Experiment gives ZrN (Fm-3m) a density of 7.349 g/cm³ (NaCl type, X-ray density) and a cohesive energy of 335 kcal/mol, or 7.26 eV per atom. When rock-salt ZrN [Fm-3m] is calculated with DFT-PBE, the mass per unit volume is 7.21 g/cm³, the cohesion energy is 7.47 eV per atom and the DOS at EF is 0.34 per eV per atom.
We ran DFT-PBE on Hf-site vanadium in Zr2HfSiO8 [Cmmm, No. 65] (1 out of 4) and found that its net μ_spin per cell is 1 μB.
When Hf2MoB2 [P4/mbm, No. 127] is calculated with DFT-PBEsol, the PBEsol (∂P/∂T)_V at 300 K is 3.82 MPa/K.
We ran DFT-r2SCAN on ZnIn2SnN4 [P-42m] and found that its enthalpy of formation is -0.07 eV per atom.
We ran DFT-r2SCAN on RbSrBi [Pnma, No. 62] and found that its net magnetization is 0.00 μB/atom.
We ran DFT-PBE on NaTaH6 [P-6m2, No. 187] and found that its mass per unit volume is 4.28 g/cm³ and its cohesion energy is 2.92 eV per atom.
When dibarium nitride [R-3m, No. 166] is calculated with rVV10, the density of states within about 0.2 eV of the Fermi energy is 0.657 states/eV per atom and the mean Fermi velocity ⟨vF⟩ is 2.772 10⁵ m/s.
We ran DFT-r2SCAN on NaBa2MnH6 [Fm-3m, No. 225] (spin polarization neglected) and found that its mean atomic volume is 12.9 Å^3/atom.
We ran DFT-PBEsol on Hf3Pt4 [R-3, No. 148] (compare: elements) and found that its V0 (PBEsol) is 17.46 Å^3/atom and its PBEsol formation energy is -1.083 eV per atom.
We ran r2SCAN+rVV10 on Zn2(OH)4·5H2O [C2, No. 5] and found that its enthalpy of formation is -1.13 eV per atom.
We ran DFT-PBE on EuTi2As2 [I4/mmm, No. 139] and found that its enthalpy of formation is -0.94 eV per atom.
When Cs2Np2F13 [P-3, No. 147] is calculated with DFT-r2SCAN, the mass per unit volume is 4.98 g/cm³, the energy relative to competing phases is 97 meV atom⁻¹, the cohesion energy is 4.57 eV per atom and the DOS at EF is 0.62 per eV per atom.
When InGaN2 [R-3m] is calculated with optB88-vdW, the mean atomic volume is 11.6 Å^3/atom.
When TiMoC [I-4m2, No. 119] is calculated with PET-OMAD-S (machine-learned potential), the bulk elastic modulus is 181 GPa.
Measurements on unstrained ScN (Fm-3m) find a band gap of 0.9 eV. We ran DFT-PBEsol on rock-salt scandium mononitride (+2.4% [110] uniaxial strain, lateral dimensions fixed) and found that its computed band gap is 0.00 eV.
We ran DFT-PBEsol on Li3In2 [R-3m, No. 166] and found that its room-temperature resistivity is 11.4 μΩ cm.